According to PBEsol, cubic KNa3 [Fm-3m] has a unit cell volume (16 atoms) of 692.2 Å³.
At the PET-OMat-S+D3(BJ) (machine-learned potential) level, rhombohedral Li2O6WZr [R3] shows a conventional cell volume (hexagonal axes) of 324.7 Å³, a number of formula units Z of 3 and a volume per atom of 10.82 Å³.
According to SevenNet-l3i5 (machine-learned potential), ZnTiIrGa [F-43m] has a volume of the unit cell (16 atoms) of 232.7 Å³.
At the HSE06 level, foordite (Nb2O6Sn) shows a volume of the unit cell of 467.1 Å³ and a number of formula units Z of 4.
According to PET-MAD-S 1.6 (machine-learned potential), CsCl-type MgY has a unit cell volume (Z = 1) of 55.52 Å³.
According to PBE, SbSBr [Pnma] has a unit cell volume (12 atoms) of 372.5 Å³ and a volume per atom of 31.04 Å³.
According to r²SCAN+rVV10, triclinic Cl4NaSm [P-1] has a cell volume V of 302.2 Å³ and a number of formula units Z of 2.
According to PBEsol, tetragonal O6TeW [P4/mbm] has a volume of the unit cell of 210.1 Å³ and a number of formula units Z of 2.
At the LDA level, β-P4Ru shows a cell volume V (Z = 3) of 226.2 Å³.
According to r2SCAN, orthorhombic Al2Ir2PdZnZr3 [Amm2] has a unit cell volume (18 atoms) of 310.9 Å³.
According to r²SCAN+rVV10, tetragonal Cl2Cs2O4Os [P-4m2] has a cell volume V (9 atoms) of 255.5 Å³ and a volume per atom of 28.39 Å³.
According to PET-OMat-S (machine-learned potential), InAlSb2 [P3m1] has a unit cell volume (4 atoms) of 133.1 Å³ and a volume per atom of 33.29 Å³.
At the LDA level, 2H-NbSe2 [P6_3/mmc] shows a cell volume V of 125.1 Å³, a number of formula units Z of 2 and a volume per atom of 20.85 Å³.
At the PET-OMat-S (machine-learned potential) level, tetragonal KLiTe2Zn [I-4m2] shows a cell volume (Z = 2) of 294.5 Å³.
According to PBEsol, hexagonal BaBi3Ti [P6_3/mmc] has a unit-cell volume (Z = 2) of 304.0 Å³.
At the mBEEF level, tetragonal Al4CN2O [I-42m] shows a unit cell volume (16 atoms) of 171.2 Å³.
According to r²SCAN+rVV10, monoclinic CsLiN6 [P2_1/m] has a cell volume V of 286.2 Å³, a number of formula units Z of 2 and a volume per atom of 17.89 Å³.
At the r2SCAN level, tetragonal AlAmO3 [I4/mcm] shows a conventional cell volume (20 atoms) of 211.0 Å³.
According to r²SCAN+rVV10, triclinic Al2CdCsGa3Se9Te3Zn3 [P1] has a unit-cell volume (Z = 1) of 593.8 Å³.
At the r²SCAN+U level, Ca2AlVO6 [R-3] shows a conventional cell volume (hexagonal axes) of 308.1 Å³ and a number of formula units Z of 3.
According to r2SCAN, cubic Fe4MnSc [F-43m] has a conventional cell volume (Z = 4) of 335.8 Å³.
According to MACE-MPA-0 (machine-learned potential), NiAs-type AsTi [P6_3/mmc] has a unit cell volume of 72.34 Å³ and a number of atoms in the cell of 4.
At the SevenNet-0 (machine-learned potential) level, tetragonal InMn [P4/mmm] shows a volume of the conventional unit cell of 35.79 Å³ and a number of formula units Z of 1.
At the PBEsol level, SnGe4Si [P3m1] shows a cell volume of 145.5 Å³ and a number of atoms in the cell of 6.
According to r2SCAN, tetragonal MgS2Zn [I-42d] has a volume of the conventional unit cell of 337.6 Å³, a number of atoms in the cell of 16 and a volume per atom of 21.10 Å³.
According to r²SCAN+rVV10, monoclinic O5Sn2W [P2_1/c] has a cell volume of 1048 Å³ and a number of atoms in the cell of 64.
According to SevenNet-0 (machine-learned potential), UNi2In [Fm-3m] has a volume of the unit cell (Z = 4) of 271.9 Å³.
At the WC level, orthorhombic Ge2Si2TaTi3 [Pmmm] shows a unit cell volume of 122.9 Å³, a number of atoms in the cell of 8 and a volume per atom of 15.36 Å³.
At the vdW-DF3-opt2 level, NdBiCuO4 [I4mm] shows a volume of the conventional unit cell (14 atoms) of 194.5 Å³ and a volume per atom of 13.89 Å³.
At the MACE-MPA-0 (machine-learned potential) level, monoclinic Cl6KNaTh [Cm] shows a conventional cell volume of 697.6 Å³ and a number of atoms in the cell of 18.
At the r2SCAN level, cubic Al12La4Pd [Im-3m] shows a volume of the conventional unit cell of 713.0 Å³ and a number of atoms in the cell of 34.
At the PBE level, LuSc7Te [P-6] shows a conventional cell volume of 223.7 Å³ and a number of atoms in the cell of 9.